Task: estimate the r2SCAN result for a monoclinic Sc5CO5(001) slab (C2/m).
Answer: workfunction 2.54 eV

Q: What does r²SCAN+rVV10 give for a triclinic MoAs2Se(001) slab (P-1)?
A: The workfunction is 4.65 eV.

Task: estimate the r2SCAN result for a rhombohedral Mn4Co3(11-20) slab (R-3) (half a plane of Mn termination above MnCo).
Answer: workfunction 3.90 eV

Q: What does HSE06 give for a hexagonal V2SiN2S2(11-20) slab (P-6m2) (4.5 Å thick film) (remark: doubtful)?
A: The workfunction is 6.13 eV.

Q: What does r2SCAN give for the (010) surface of Mg4NiPb (Immm) (no spin)?
A: The workfunction is 3.62 eV.

Q: What does MS-B86bl give for a two-dimensional structure of IrNi3Se8?
A: The workfunction is 5.17 eV.

Task: estimate the r2SCAN result for a trigonal Sc2NbC2Se(0001) slab (P-3m1).
Answer: workfunction 5.43 eV

Task: estimate the r2SCAN result for a film, in (110) orientation, of Fe4Ge (with a thickness of about 9 Å).
Answer: workfunction 4.24 eV

Q: What does r2SCAN give for the (02-21) surface of CoNi3As8 (R-3) (no spin)?
A: The workfunction is 4.84 eV.

Task: estimate the r2SCAN result for a tetragonal La2MgPd4Al3(001) slab (P-4m2) (half a plane of Pd termination above MgAl).
Answer: workfunction 3.69 eV

Q: What does r2SCAN give for the (011) surface of MnFe2B4 (Immm) (ending in Mn over B)?
A: The workfunction is 4.37 eV.

Q: What does r2SCAN give for an orthorhombic Pd6Zn7(110) slab (Immm)?
A: The workfunction is 4.71 eV.